Calculated properties

At the TM level, NbRu3VW [#99] shows a conventional cell volume of 87.82 Å³, a number of atoms in the cell of 6 and a volume per atom of 14.64 Å³. According to GGA-PBEsol, AuCo [#123] has a conventional cell volume (2 atoms) of 27.65 Å³. At the r2SCAN+D3(BJ) level, 4H-Br2Cd shows a conventional cell volume (6 atoms) of 173.8 Å³. According to PET-OMat-S (machine-learned potential), AlN4Sc2Y [#12] has a conventional cell volume (Z = 2) of 187.3 Å³.